Simulation summary

compound & symmetry & method & result \\
\hline
Ag$_{2}$ZnAl$_{2}$ & C2/c & r2SCAN meta-GGA & electric field gradient V$_{zz}$ at Ag 3.23 ×10²¹ V/m²; silver electric field gradient (EFG) asymmetry parameter 0.40; electric field gradient V$_{zz}$ at Zn 2.33 ×10²¹ V/m²; zinc electric field gradient (EFG) asymmetry parameter 0.78; Zn quadrupolar coupling magnitude 6.87 MHz; frequency of the uppermost Zn NQR line 1.88 MHz \\
Fr$_{2}$Ag$_{2}$ZrTe$_{4}$ & C222 & r2SCAN+rVV10 & electric field gradient V$_{zz}$ at Te 15.5 ×10²¹ V/m²; tellurium electric field gradient (EFG) asymmetry parameter 0.73 \\
Sc2RhGa & P4/mmm & r2SCAN meta-GGA & electric field gradient V$_{zz}$ at Sc -0.16 ×10²¹ V/m²; scandium electric field gradient (EFG) asymmetry parameter 0.00; Sc quadrupolar coupling magnitude 0.833 MHz; frequency of the uppermost Sc NQR line 0.179 MHz; electric field gradient V$_{zz}$ at Rh -2.03 ×10²¹ V/m²; rhodium electric field gradient (EFG) asymmetry parameter 0.00 \\
Cs$_{2}$PdBi$_{2}$ & Cmcm & r2SCAN+rVV10 & electric field gradient V$_{zz}$ at Bi 54.8 ×10²¹ V/m²; bismuth electric field gradient (EFG) asymmetry parameter 0.02; Bi quadrupolar coupling magnitude 559 MHz; frequency of the uppermost Bi NQR line 93.2 MHz \\
RhPd$_{5}$Zn$_{6}$ & Cmmm & r2SCAN meta-GGA & electric field gradient V$_{zz}$ at Rh 2.26 ×10²¹ V/m²; rhodium electric field gradient (EFG) asymmetry parameter 0.60 \\
C$_{16}$H$_{9}$MnO$_{6}$ & P-1 & r2SCAN+rVV10 & electric field gradient V$_{zz}$ at Mn 6.57 ×10²¹ V/m²; manganese electric field gradient (EFG) asymmetry parameter 0.23; Mn quadrupolar coupling magnitude 52.4 MHz; frequency of the uppermost Mn NQR line 15.6 MHz \\
AuTeO$_{4}$ & Cmmm & r2SCAN+rVV10 & electric field gradient V$_{zz}$ at Te 8.47 ×10²¹ V/m² \\
Rb3SnBr7 & Cm & r2SCAN+rVV10 & electric field gradient V$_{zz}$ at Sn 5.02 ×10²¹ V/m²; tin electric field gradient (EFG) asymmetry parameter 0.00 \\
CeTcSi & Pnma & r2SCAN meta-GGA & electric field gradient V$_{zz}$ at Tc 8.65 ×10²¹ V/m²; technetium electric field gradient (EFG) asymmetry parameter 0.46; Tc quadrupolar coupling magnitude 27.0 MHz; frequency of the uppermost Tc NQR line 4.42 MHz; electric field gradient V$_{zz}$ at Si -1.95 ×10²¹ V/m²; silicon electric field gradient (EFG) asymmetry parameter 0.97 \\
RhAsS & Pmn2$_{1}$ & r2SCAN meta-GGA & electric field gradient V$_{zz}$ at S 8.49 ×10²¹ V/m²; sulfur electric field gradient (EFG) asymmetry parameter 0.73; S quadrupolar coupling magnitude 14.3 MHz; frequency of the uppermost S NQR line 7.73 MHz \\
La7Ru2Ag2 & Cmmm & r2SCAN meta-GGA & electric field gradient V$_{zz}$ at Ru -8.05 ×10²¹ V/m²; ruthenium electric field gradient (EFG) asymmetry parameter 0.42; Ru quadrupolar coupling magnitude 89.5 MHz; frequency of the uppermost Ru NQR line 26.0 MHz; electric field gradient V$_{zz}$ at Ag 2.27 ×10²¹ V/m²; silver electric field gradient (EFG) asymmetry parameter 0.75 \\
Y2NiGa8 & P4/mmm & r2SCAN meta-GGA & electric field gradient V$_{zz}$ at Ni -1.59 ×10²¹ V/m²; nickel electric field gradient (EFG) asymmetry parameter 0.00; Ni quadrupolar coupling magnitude 6.21 MHz; frequency of the uppermost Ni NQR line 3.11 MHz \\